Benchmark for B1 LaSe

### Formation energy
| source | value | notes |
|---|---|---|
| expt. | -405 kJ/mol, or -2.099 eV/atom | formation enthalpy, cubic, 298 K |
| expt. | -398.5 kJ/mol, or -2.065 eV/atom | formation enthalpy, 298.15 K, derived from measured atomisation enthalpy, Knudsen effusion mass spectrometry |
| expt. | -398.5 kJ/mol, or -2.0651 eV/atom | formation enthalpy, 298 K |
| GGA-PBE | -1.992 eV/atom | calculated |
| GGA-PBEsol | -2.028 eV/atom | calculated |
| SCAN | -2.204 eV/atom | calculated |
| r2SCAN0 | -2.37 eV/atom | calculated |
| MS2 | -2.092 eV/atom | calculated |
| BLYP | -1.988 eV/atom | calculated |
| r²SCAN | -2.256 eV/atom | calculated |
| HSE06 | -2.209 eV/atom | calculated |
| revPBE | -1.929 eV/atom | calculated |
| LDA | -2.053 eV/atom | calculated |
| rVV10 | -1.967 eV/atom | calculated |
| RPBE | -1.908 eV/atom | calculated |
| PBE0 | -2.21 eV/atom | calculated |
| r2SCAN+D4 | -2.272 eV/atom | calculated |

### Heat capacity at 300 K
| source | value | notes |
|---|---|---|
| expt. | 11.757 cal/(mol K) | heat capacity, 298 K |
| PET-OMAD-S (machine-learned potential) | 48.86 J/(K mol LaSe) | calculated |
| GGA-PBEsol | 49.8 J/(K mol LaSe) | calculated |
| PBEsol, quasi-harmonic to first order, at constant pressure, with the electrons' part, if any | 49.8 J/(K mol LaSe) | calculated |
| r2SCAN+rVV10, quasi-harmonic to first order, at constant pressure, with the electrons' part, if any | 49.8 J/(K mol LaSe) | calculated |
| LDA | 49.6 J/(K mol LaSe) | calculated |

### Resistivity at 300 K
| source | value | notes |
|---|---|---|
| expt. | 50 μΩ cm | NaCl type |
| expt. | 54.1 μΩ cm | - |
| GGA-PBEsol | 18.29 μΩ cm | calculated |
| r²SCAN | 23 μΩ cm | calculated |